{"formula": "Pt₂Ge", "sg": "I4/mmm", "xc": "PBEsol with spin–orbit coupling", "plasma energy [eV]": 6.6, "root mean square Fermi speed [×10⁶ m/s]": 1.00, "coupling weighted logarithmic mean phonon energy [meV]": 8.6, "coupling weighted root mean square phonon energy [meV]": 13, "lambda times mean square phonon energy [meV²]": 48, "phonon energy below which half of lambda lies [meV]": 7.9}
{"formula": "KZn2(BO3)Cl2", "sg": "R32", "case": "O vacancy", "xc": "r²SCAN with HSE06 band edges", "remark": "further charges may be stable", "zero phonon line (electron capture at charge +2) [eV]": 3.00, "relaxation energy (electron capture at charge +2) [eV]": 1.76, "mean phonon energy (electron capture at charge +2) [meV]": 27, "lower bound on the Huang Rhys factor (electron capture at charge +2)": 65.9, "classical barrier to nonradiative capture (electron capture at charge +2) [eV]": 0.22, "emission peak if radiative (electron capture at charge +2) [eV]": 1.24}
{"formula": "B₂P₂O₇F₂", "sg": "C2", "xc": "DFT (r2SCAN)", "static dielectric constant": 4}
{"formula": "GeSeS", "sg": "P2₁/c", "case": "S-on-Ge antisite defect", "xc": "hybrid DFT (HSE06)", "remark": "further charges may be stable", "transition level above valence band (+2/0) [eV]": 0.93, "transition level below conduction band (+2/0) [eV]": 1.68}
{"formula": "Sn₃Nb", "sg": "Imm2", "xc": "DFT (r2SCAN)", "states at the Fermi level per eV per atom of its element (Nb 4d)": 0.78, "states at the Fermi level per eV per atom of its element (Sn 5s)": 0.026, "states at the Fermi level per eV per atom of its element (Sn 5p)": 0.22}
{"formula": "PdTi₆Ge", "sg": "Pm3̄", "xc": "DFT (r2SCAN)", "site moments (Ti) [μB]": 0.06}
{"formula": "ZnNi₃La₂", "sg": "Fmmm", "xc": "DFT (r2SCAN)", "electrons per atom (filled shells, La 5d)": 2.4, "band centre from the Fermi level (filled shells, La 5d) [eV]": -2.28, "electrons per atom (filled shells, La 4f)": 0.2, "band centre from the Fermi level (filled shells, La 4f) [eV]": -1.64, "electrons per atom (filled shells, Ni 3d)": 8.9, "band centre from the Fermi level (filled shells, Ni 3d) [eV]": -1.74}
{"formula": "ZrSiO4", "sg": "I41/amd", "case": "P on Si's site next to a vacancy of O", "xc": "hybrid DFT (HSE06)", "binding energy (positive if they attract) (P_Si(+1) + v_O(+2) → P_Si–v_O(+3)) [eV]": -0.81, "binding energy (positive if they attract) (P_Si(+1) + v_O(0) → P_Si–v_O(+1)) [eV]": 1.03, "binding energy (positive if they attract) (P_Si(+1) + v_O(-1) → P_Si–v_O(0)) [eV]": 1.51, "binding energy (positive if they attract) (P_Si(-1) + v_O(0) → P_Si–v_O(-1)) [eV]": 1.21, "binding energy (positive if they attract) (P_Si(-1) + v_O(-2) → P_Si–v_O(-3)) [eV]": 1.74}